DFT results

orthorhombic ordered W0.75Mo0.25N (Fmm2, No. 42) by MS-PBEl -> density of states N(E) averaged over approximately EF ± 0.4 eV 0.510 states/eV per atom
orthorhombic Ag3VSe4 (Imm2, No. 44) by DFT (r2SCAN) -> density of states N(E) averaged over approximately EF ± 0.4 eV 0.243 states/eV per atom, spin polarisation near the Fermi level 8.35 %, largest on-site spin moment 0.745 μB
triclinic HfCr3C2N2 (P-1, No. 2) by r2SCAN+rVV10 -> density of states N(E) averaged over approximately EF ± 0.4 eV 0.492 states/eV per atom
rhombohedral Pt2Mg3Ag3 (R-3m, No. 166), superlattice, 1/1 stacking by DFT (r2SCAN) -> density of states N(E) averaged over approximately EF ± 0.4 eV 0.343 states/eV per atom
Cs2ZnF5 (P4/mmm) by DFT (r2SCAN) -> density of states N(E) averaged over approximately EF ± 0.4 eV 0.508 states/eV per atom
PdSi2 (Fm-3m) by DFT (r2SCAN) -> density of states N(E) averaged over approximately EF ± 0.4 eV 0.269 states/eV per atom
Co9NiIr2 (P-62m) by DFT (PBEsol) -> density of states N(E) averaged over approximately EF ± 0.4 eV 1.100 states/eV per atom, spin polarisation near the Fermi level -22.02 %, arithmetic mean of the Voigt and Reuss shear moduli 126.7 GPa, VRH Young's modulus 325.7 GPa, frequency of the highest optical mode at Γ in the computed cell 304.3 cm-1, largest on-site spin moment 1.680 μB
hexagonal Zr4AuSnC2 (P-6m2, No. 187), Zn dopant on an Au site, substituted fraction x = 1/4 by r2SCAN+SOC -> density of states N(E) averaged over approximately EF ± 0.4 eV 0.482 states/eV per atom